Simulation summary

With MS-B86bl, we obtain for Ge₂NbSi₂Ti in C2 a conventional cell volume of 181.1 Å³ and a number of atoms in the cell of 12.
Calculations on Ca₆Tl₅ intermetallic in Immm with r²SCAN+rVV10 yield a conventional cell volume of 664.6 Å³, a number of formula units Z of 2 and a volume per atom of 30.21 Å³.
With r²SCAN+rVV10, we obtain for GeLa₄P₂ in Cmcm a conventional cell volume of 838.3 Å³, a number of formula units Z of 4 and a volume per atom of 29.94 Å³.
Calculations on Ga₂In₆Se₅Te₃ in Pm with r²SCAN+D3(BJ) yield a conventional cell volume (16 atoms) of 491.7 Å³.
With r²SCAN, we obtain for yttrium boride (YB₆) in Pm-3m a conventional cell volume (7 atoms) of 68.39 Å³ and a volume per atom of 9.770 Å³.
Calculations on RbBa₃ intermetallic in P6₃/mmc with RPBE yield a conventional cell volume of 506.4 Å³ and a number of atoms in the cell of 8.
With r²SCAN, we obtain for gadolinium cobalt silicide (GdCoSi₃) in Fmm2 a conventional cell volume of 312.4 Å³, a number of formula units Z of 4 and a volume per atom of 15.62 Å³.
With rVV10, we obtain for Cl₆InSb in P312 a conventional cell volume (8 atoms) of 227.0 Å³.
With DFT-LDA, we obtain for S₂SeSr₂ in C2/m a conventional cell volume (10 atoms) of 255.8 Å³.
Calculations on AlB2-type ZrB2 in P6/mmm with r²SCAN+SOC yield a conventional cell volume of 30.85 Å³, a number of formula units Z of 1 and a volume per atom of 10.28 Å³.
With r²SCAN+rVV10, we obtain for KSbSe₂ in C2/c a conventional cell volume of 514.2 Å³ and a number of formula units Z of 4.
Calculations on titanium vanadium tantalum carbide (TiVTa₂C₄) in P2/m with PET-MAD-S 1.6 (machine-learned potential) yield a conventional cell volume (Z = 1) of 82.63 Å³.
With GGA-PBEsol, we obtain for Ag₂GeHgS₂Se₂ in Fmm2 a conventional cell volume of 770.5 Å³, a number of formula units Z of 4 and a volume per atom of 24.08 Å³.
With rSCAN, we obtain for BCuS₂ in I-42d a conventional cell volume of 224.9 Å³ and a number of formula units Z of 4.
With PET-OMAD-S (machine-learned potential), we obtain for BeCdSn₄Te₈Zn₂ in P-1 a conventional cell volume of 423.4 Å³ and a number of formula units Z of 1.
Calculations on Pb₂SeTe in R3m with HSE yield a conventional cell volume (hexagonal axes) of 400.5 Å³ and a number of formula units Z of 3.
Calculations on Ga4AlPSb4 in R3m with SevenNet-0 (machine-learned potential) yield a conventional cell volume (hexagonal axes) of 845.8 Å³ and a number of atoms in the cell of 30.
With r²SCAN, we obtain for Ag₂CdGa₂S₈Zn₃ in P1 a conventional cell volume of 339.7 Å³ and a number of formula units Z of 1.
Calculations on tin germanide (SnGe₇) in Amm2 with GFN1-xTB (tight binding) yield a conventional cell volume of 404.1 Å³ and a number of formula units Z of 2.
Calculations on cobalt vanadium oxide (Co₂V₂O₇) in C2/m with r²SCAN+U yield a conventional cell volume (Z = 2) of 264.2 Å³.
Calculations on IrAgCu₂ intermetallic in Pmm2 with mBEEF yield a conventional cell volume of 54.14 Å³ and a number of formula units Z of 1.
With r²SCAN, we obtain for Ag2UV2Se6 in C2/m a conventional cell volume (Z = 2) of 508.6 Å³.
With r²SCAN, we obtain for Zr5Fe4As4 in R3m a conventional cell volume (hexagonal axes, 39 atoms) of 677.4 Å³ and a volume per atom of 17.37 Å³.
With r²SCAN, we obtain for Hf₂MoPd intermetallic in P4/mmm a conventional cell volume of 72.24 Å³ and a number of formula units Z of 1.
Calculations on YW4O12 in Fmmm with r²SCAN+U yield a conventional cell volume (Z = 4) of 879.9 Å³ and a volume per atom of 12.94 Å³.
With GGA-PBEsol, we obtain for Pd₄Au₃Al intermetallic in I4/mmm a conventional cell volume of 245.1 Å³, a number of atoms in the cell of 16 and a volume per atom of 15.32 Å³.
Calculations on strontium calcium titanium oxide (SrCaTi₂O₆) in Pmc2₁ with SevenNet-0 (machine-learned potential) yield a conventional cell volume of 239.5 Å³, a number of formula units Z of 2 and a volume per atom of 11.97 Å³.
Calculations on Cu₂Al intermetallic in P-3m1 with GGA-PBEsol yield a conventional cell volume (Z = 2) of 73.54 Å³.
With r²SCAN+D4, we obtain for Ga2AlN3 in Imm2 a conventional cell volume of 131.6 Å³ and a number of atoms in the cell of 12.
With PET-OMat-S (machine-learned potential), we obtain for Ir4Co6AgRh in Fmm2 a conventional cell volume (Z = 4) of 626.5 Å³.
With GGA-PBE, we obtain for AlAsGeSe in P4/mmm a conventional cell volume of 81.42 Å³, a number of atoms in the cell of 4 and a volume per atom of 20.35 Å³.
With r²SCAN, we obtain for S₂SeZn₃ in Immm a conventional cell volume (Z = 2) of 204.9 Å³.